DFT results

According to r2SCAN meta-GGA, the (031) surface of Ta2CoB2 in Immm has a WF of 4.6 eV. At the DFT (PBEsol) level, a (10-11) film of Ni₂PtCo₂ (thickness ≈ 9 Å, indices referred to the ordered cell, Pd substituted for the outermost Co) shows a WF of 5.1 eV. According to r2SCAN meta-GGA, the (110) facet of NiGe₂O₆ in P4₂/mnm (without spin polarization) has a WF of 7.9 eV. At the TM level, the (101̄1) facet of Sn₃Au₂ in R3̄c (slab thickness = 11.7 Å) shows a WF of 4.4 eV.